Calculated properties

- GdLaO₂Br₂ in P4mm, no. 99: r²SCAN+rVV10 total magnetic moment per atom 0.00 Bohr magnetons per atom
- FrN₄ (francium nitride) in P6/mmm, no. 191: r²SCAN+rVV10 total magnetic moment per atom 0.20 Bohr magnetons per atom
- FePt₂Ge (iron platinum germanide) in Fm3̄m, no. 225: EV93 total magnetic moment per atom 0.81 Bohr magnetons per atom
- La-Co compound La₃Co₂ in R3̄c, no. 167: DFT-r2SCAN total magnetic moment per atom 0.00 Bohr magnetons per atom
- PtIn16Sn15O56 in R-3m: DFT-r2SCAN total magnetic moment per atom 0.00 Bohr magnetons per atom
- InAl4S7 in Pmn21: DFT-r2SCAN total magnetic moment per atom 0.00 Bohr magnetons per atom
- Mn3Ge in Pm-3m, (311) surface, 5.4 Å film: DFT-HSE06 total magnetic moment per atom 2.73 Bohr magnetons per atom
- Zr-Co-Au compound Zr₂CoAu in P4/mmm, no. 123: DFT-r2SCAN total magnetic moment per atom 0.00 Bohr magnetons per atom
- Pb₂FeNbO₆ (lead iron niobium oxide) in Fm3̄m, no. 225: revTPSS (remark: not the ground state) total magnetic moment per atom 0.50 Bohr magnetons per atom
- SrCr₂O₄ (strontium chromium oxide) in P2₁/m, no. 11: r²SCAN+U total magnetic moment per atom 0.00 Bohr magnetons per atom
- Sc-Pt compound ScPt in Cmcm, no. 63: DFT-r2SCAN total magnetic moment per atom 0.00 Bohr magnetons per atom
- Ti₃GaC (titanium gallium carbide) in Pm3̄m, no. 221: DFT-r2SCAN total magnetic moment per atom 0.00 Bohr magnetons per atom
- NiPtO₂ (nickel platinum oxide) in I4₁22, no. 98: r²SCAN+U total magnetic moment per atom 0.00 Bohr magnetons per atom
- PtVO₄ (platinum vanadium oxide) in P4̄2₁m, no. 113: r²SCAN+U total magnetic moment per atom 0.00 Bohr magnetons per atom
- Hf3P4 in P4/nmm: r²SCAN+rVV10 total magnetic moment per atom 0.00 Bohr magnetons per atom
- Nb₂B₃ (niobium boride) in Cmcm, no. 63: DFT-r2SCAN total magnetic moment per atom 0.00 Bohr magnetons per atom
- MnInGaTe₄ (manganese indium gallium telluride) in I4̄, no. 82, lattice parameters set to MgInGaTe₄ values: DFT (LDA) total magnetic moment per atom 0.71 Bohr magnetons per atom
- BiNa₂SbO₆ in P2₁/c, no. 14: DFT-r2SCAN total magnetic moment per atom 0.00 Bohr magnetons per atom
- fergusonite TaTbO₄: DFT-r2SCAN (remark: 4f moments left out) total magnetic moment per atom 0.00 Bohr magnetons per atom
- Zr4Si4As2SeS in P4mm: DFT-r2SCAN total magnetic moment per atom 0.00 Bohr magnetons per atom
- TlMgVBr₆ (thallium magnesium vanadium bromide) in C2, no. 5: r²SCAN+U+rVV10 total magnetic moment per atom 0.22 Bohr magnetons per atom
- Li-Co-Ga compound Li₂CoGa₈ in P4/mmm, no. 123: DFT-r2SCAN total magnetic moment per atom 0.00 Bohr magnetons per atom
- Pu₂NiSb₄ (plutonium nickel antimonide) in P4̄m2, no. 115: r²SCAN+rVV10 total magnetic moment per atom 0.00 Bohr magnetons per atom
- W-Cr-Ni compound WCr₃Ni₁₂ in P4/mmm, no. 123: DFT-r2SCAN total magnetic moment per atom 0.53 Bohr magnetons per atom